DFT results

At the PBE0@PBE level, anti-K2NiF4-type Bi2Ca4O (+3% axial strain in the [001] direction) shows a calculated direct gap Eg,dir of 2.606 eV.
At the HSE06@PBE level, defect chalcopyrite Al2HgS4 shows a calculated direct gap Eg,dir of 3.287 eV.